DFT results

GGA-PBEsol predicts that LaAgO (P4/nmm) has a volume of the conventional unit cell of 123.3 Å³ and a number of atoms in the cell of 6. r²SCAN gives KN3 (C2/m) a unit cell volume (Z = 2) of 133.5 Å³ and a volume per atom of 16.69 Å³. SCAN predicts that H4B2O4 (P21/c) has a unit cell volume (Z = 4) of 350.8 Å³ and a volume per atom of 8.770 Å³. r²SCAN+rVV10 gives RbBa2ThAs3 (Cc) a conventional cell volume (Z = 4) of 886.2 Å³ and a volume per atom of 31.65 Å³. r²SCAN+U predicts that GaVO2 (C2/m) has a cell volume of 92.00 Å³ and a number of formula units Z of 2. r²SCAN+U predicts that Na2FeO3 (P-1) has a conventional cell volume (12 atoms) of 129.6 Å³. MACE-MPA-0 (machine-learned potential) predicts that Ag2CoIrTe4 (P2/m) has a cell volume of 211.2 Å³ and a number of formula units Z of 1. r²SCAN gives PbSn2Zn2Te5 (I4mm) a unit cell volume of 593.3 Å³, a number of formula units Z of 2 and a volume per atom of 29.67 Å³.